compound & space group & method & result \\
\hline
MnGeI$_4$ & C2/m & r2SCAN+rVV10 & volume of the unit cell (12 atoms) 415.4 Å³ \\
Fe2Co2Mn & I4mm & LDA & unit cell volume 96.85 Å³; number of formula units Z 2 \\
SiTeS & P2$_1$/c & r2SCAN & unit-cell volume 376.0 Å³; number of formula units Z 4 \\
Sr$_3$GeO$_5$ & P$\bar{4}$3m & MACE-MPA-0 (machine-learned potential) & conventional cell volume (Z = 1) 154.1 Å³ \\